Computed values

[r2SCAN meta-GGA] Zn2Ca3Sr4 in #12: net magnetisation per formula unit = 0.59 Bohr magnetons